First-principles data

LiB2AsO6 [R-3] by r2SCAN => electron mass (in the ab plane) 0.82 m_e, electron mass (along c) 2.1 m_e
Ag(O2)2F [C2/m] by r²SCAN+rVV10 => electron mass (at 10° from [101]) 1.3 m_e, electron mass (along b) 1.5 m_e, electron mass (at 20° from [10−1]) 2.2 m_e
FeMoO4Cl [P4/nmm] by r²SCAN+U => electron mass (in the ab plane) 3.1 m_e, electron mass (along c) 38 m_e
Na2ZnSi3O8 [P21] by r2SCAN => electron mass (along [10−1]) 0.48 m_e, electron mass (across that direction) 0.49 m_e